compound  symmetry  method  unit cell volume (Z = 2) [Å³]
Ca$_2$CuFeO$_3$S  P4/nmm, #129  r2SCAN  216.0